crystal	space group	theory	result
HfGeN2	R3m	PBEsol	unit-cell volume (hexagonal axes) 156.4 Å³; number of formula units Z 3
Y-Au-Zn compound YAu4Zn2	I4/mmm	r2SCAN	cell volume V (14 atoms) 253.0 Å³
C12H8AgN5O3	C2	rVV10	cell volume 627.0 Å³; number of atoms in the cell 58; volume per atom 10.81 Å³
magnesium palladium silicide Mg2Pd2Si	C2/c	r2SCAN	conventional cell volume 335.0 Å³; number of formula units Z 4